DFT results

TlF3 (space group Pnma), at 300 K; r²SCAN; cubic-to-harmonic force ratio in percent at classical thermal displacements: 19; percentage share of four-phonon interactions in the scattering of heat-conducting phonons: 11; Wigner coherence term as a percentage of total κ$_{L}$: 20
Ni$_{2}$ZrGe$_{2}$ (space group P4/nmm), gallium replacing germanium (5-fold site), 1 in 16; MACE-MPA-0 (machine-learned potential); substitution energy E$_{sub}$: 0.40 eV
MgMo$_{2}$Se$_{7}$ (space group P1); r²SCAN+rVV10; heat of formation: -0.70 eV atom⁻¹
chalcopyrite CdSiSb$_{2}$, antimony-on-cadmium antisite defect, in the growth that favours it most; r²SCAN+rVV10 with HSE06 band edges (remark: further charges may be stable); defect formation energy with E$_{F}$ halfway between the VBM and CBM: 1.71 eV
BaAl$_{2}$Ti$_{2}$O$_{8}$ (space group P$\bar{3}$), at 600 K; r²SCAN; cubic-to-harmonic force ratio in percent at classical thermal displacements: 22; percentage share of four-phonon interactions in the scattering of heat-conducting phonons: 19; Wigner coherence term as a percentage of total κ$_{L}$: 24
F-43m ZnS(110) on Fm-3m CaF2(110); r²SCAN+rVV10 with HSE06 band edges; valence band lineup (ZnS measured from CaF$_{2}$): 3.96 eV; conduction band lineup (ZnS measured from CaF$_{2}$): -2.13 eV
V$_{5}$MoFe$_{4}$ (space group P4/mmm); rVV10; near-Fermi-level density of states (DOS, window half-width ≈ 0.2 eV): 1.122 states/eV per atom; G$_{Hill}$: 73.40 GPa; Young's modulus E in the Hill approximation: 196.9 GPa; elastic stiffness constant C$_{11}$: 312.9 GPa; elastic stiffness constant C$_{12}$: 165.3 GPa; elastic stiffness constant C$_{13}$: 146.8 GPa
FeSi-type RuSi (space group P213); HSE06; cell length a: 4.684 Å; crystal density: 8.350 g/cc; ⟨d$_{NN}$⟩: 2.362 Å; minimum first-shell coordination distance d$_{min}$ of Si: 2.362 Å; longest center-to-vertex distance in the Si coordination polyhedron: 2.911 Å; vs measured: a = 4.73 Å (FeSi type (B20)), density = 8.3 g/cm³ (cubic, T^4)
Bi$_{2}$MgSnO$_{6}$ (space group R3); r²SCAN; powder SHG coefficient: 8.49 pm/V; maximum SHG coefficient d for parallel pump and harmonic polarizations: 11.8 pm/V; Miller's rule coefficient Δ: 0.121 pm/V
CaScAlSiO$_{6}$ (space group C2); r²SCAN; highest linear electro-optical (Pockels) coefficient: 0.74 pm/V; (n³r)_max: 4.21 pm/V; highest n³r normalized by the relative permittivity in the field direction: 0.45 pm/V
Cu$_{6}$Sn$_{5}$ (100) grown on aluminum fluoride (10$\bar{1}$4); r²SCAN+rVV10; d$_{min}$ (film–substrate): 2.31 Å; potential step due to the interface dipole: -1.37 eV
CrMo$_{2}$S$_{4}$ (space group C2/c); r²SCAN; orbital-resolved DOS at E$_{F}$ for Cr 3d (eV⁻¹ per Cr atom): 0.33; orbital-resolved DOS at E$_{F}$ for Mo 4d (eV⁻¹ per Mo atom): 0.17; orbital-resolved DOS at E$_{F}$ for S 3p (eV⁻¹ per S atom): 0.044
TaNiBe (space group P4/nmm); r²SCAN (remark: the magnetic order is undecided); net spin moment: 0.10 μB per atom
C14 TiCr2 (space group P63/mmc); r²SCAN; Ti 3d PDOS per atom integrated over occupied states: 2.8; E$_{F}$-referenced center of mass of the occupied Ti 3d partial DOS: -1.43 eV; Cr 3d PDOS per atom integrated over occupied states: 5.2; E$_{F}$-referenced center of mass of the occupied Cr 3d partial DOS: -1.77 eV
Ba3LuB9O18 (space group P63/m); r²SCAN + spin-orbit coupling; SOC-induced valence-band spin splitting: 0.00 meV; VB spin-splitting coefficient α: 0.00 eV Å; spin splitting Δ$_{CB}$: 0.00 meV; conduction-band spin-splitting coefficient α: 0.00 eV Å
Nb$_{2}$PtSe$_{2}$S$_{4}$ (space group C2/m); r²SCAN+rVV10; EFG V$_{zz}$ (Nb): 4.67 ×10²¹ V/m²; η of the EFG at Nb: 0.65; Nb quadrupolar coupling constant C$_{Q}$ (absolute value): 36.1 MHz; highest NQR transition frequency for Nb: 5.81 MHz; EFG V$_{zz}$ (Se): -13.7 ×10²¹ V/m²; η of the EFG at Se: 0.93
TmCd$_{2}$SbO$_{6}$ (space group R3); r²SCAN; m$_{e}$*: 0.29 mₑ
ordered CdTe$_{0.5}$S$_{0.5}$ (space group R3m), n-type conduction; HSE06 + spin-orbit coupling; absolute Seebeck coefficient S(T = 300 K) at doping level N = 1e+18 cm⁻³: -240 μV/K; absolute Seebeck coefficient S(T = 300 K) at doping level N = 1e+19 cm⁻³: -87 μV/K; absolute Seebeck coefficient S(T = 300 K) at doping level N = 1e+20 cm⁻³: -26 μV/K
W$_{2}$Si (space group P$\bar{3}$1m); r²SCAN; calculated band gap: 0.00 eV
Li$_{2}$RuBr$_{6}$ (space group P$\bar{3}$1m); r²SCAN+rVV10; Ru 4d PDOS per atom integrated over occupied states: 6.5; mean energy of the filled ruthenium 4d states measured from the valence band edge: -3.23 eV; Br 4p PDOS per atom integrated over occupied states: 5.4; mean energy of the filled bromine 4p states measured from the valence band edge: -2.46 eV
TlMgGaO$_{4}$ (space group R3m); HSE06; calculated band gap: 2.39 eV
Mg2Pb2SSe3 (space group P3m1); HISS; volume: 31.0 Å^3/atom
1T-zirconium disulphide, on the r2SCAN+rVV10 structure; G0W0 from r²SCAN, plus r²SCAN's shift by spin-orbit coupling; calculated band gap: 1.93 eV; vs measured: band gap = 1.82 eV
ZrNiGe (space group Pnma), +1% uniaxial strain along [010]; r²SCAN; longest center-to-vertex distance in the Zr coordination polyhedron: 3.462 Å; average strain perpendicular to the loading direction: -0.337 %